Crystal, Space group, Method, Remark, B/G, P-wave velocity VP [km s⁻¹], Shear sound velocity [km s⁻¹], Mean sound velocity vm [km s⁻¹], Debye temperature θD [K], "κph,min [W m⁻¹ K⁻¹]"
NiCuAl2, P4/mmm, r²SCAN, "metallic, and in good metals electrons carry most of the heat", 2.01, 6.61, 3.61, 4.03, 520, 1.4
Hf4FeRh3, P4/mmm, r²SCAN, "metallic, and in good metals electrons carry most of the heat", 3.33, 4.27, 1.98, 2.23, 259, 0.70
CaGa2S4, Fddd, r²SCAN, -, 1.72, 5.01, 2.86, 3.18, 338, 0.76
Ba2Te2S5, P-1, r2SCAN+rVV10, -, 2.61, 3.11, 1.57, 1.76, 168, 0.36
MnFe3Si8, P4/mmm, r²SCAN, "metallic, and in good metals electrons carry most of the heat", 1.53, 8.47, 5.01, 5.55, 714, 1.9
Zr3Al2N, P4132, r²SCAN, "metallic, and in good metals electrons carry most of the heat", 1.62, 6.93, 4.04, 4.48, 521, 1.3
C9H11MnN9O2, C2/c, r2SCAN+rVV10, -, 2.39, 3.89, 2.01, 2.25, 316, 0.98
Th7Os3, P63mc, r²SCAN, "metallic, and in good metals electrons carry most of the heat", 3.01, 2.98, 1.43, 1.61, 158, 0.36
ordered Na1.5Li0.5ZrSe3, C2/m, r²SCAN, -, 1.53, 4.18, 2.47, 2.74, 286, 0.62
La3CSb, P63/mmc, r2SCAN+rVV10, "metallic, and in good metals electrons carry most of the heat", 1.83, 3.54, 1.99, 2.21, 219, 0.46
alpha-MgCl2, -, r2SCAN+rVV10, -, 1.70, 4.23, 2.43, 2.70, 286, 0.64
RbLaS2, R-3m, r2SCAN+rVV10, -, 1.73, 4.35, 2.48, 2.76, 263, 0.53
K8Cr4UO18(NO3)2, P-1, r²SCAN, -, 2.00, 3.73, 2.04, 2.28, 269, 0.69
YRuRh2B, P4/mmm, r²SCAN, "metallic, and in good metals electrons carry most of the heat", 1.83, 6.11, 3.43, 3.82, 466, 1.2
Ti8Nb2Rh, C2/m, r²SCAN, "metallic, and in good metals electrons carry most of the heat", 2.99, 5.58, 2.68, 3.02, 350, 0.93
Ba2LaAuO6, Fm-3m, r²SCAN, -, 2.35, 5.26, 2.74, 3.07, 363, 0.95
ordered Sn0.5Ge0.5Se, Pmn21, r2SCAN+rVV10, -, 1.49, 3.15, 1.88, 2.08, 210, 0.45
Y2SbO2, I4/mmm, r²SCAN, "metallic, and in good metals electrons carry most of the heat", 2.20, 4.78, 2.54, 2.84, 314, 0.75
cubic Laves phase PuAl2, -, r²SCAN, "metallic, and in good metals electrons carry most of the heat", 1.44, 4.26, 2.56, 2.83, 311, 0.71
ZnGeSe2, P3m1, r2SCAN+rVV10, -, 1.96, 4.06, 2.24, 2.49, 260, 0.58
beta-LaS2, -, r²SCAN, -, 1.75, 5.10, 2.91, 3.23, 337, 0.74
Li8Zn2Ge3, R-3c, r²SCAN, "metallic, and in good metals electrons carry most of the heat", 1.06, 5.21, 3.37, 3.70, 445, 1.1
Ca2Pt2Bi, C2/c, r²SCAN, "metallic, and in good metals electrons carry most of the heat", 2.75, 3.37, 1.67, 1.87, 196, 0.46
CuZn2AlS4, I-42m, r²SCAN, -, 2.25, 5.88, 3.10, 3.47, 387, 0.95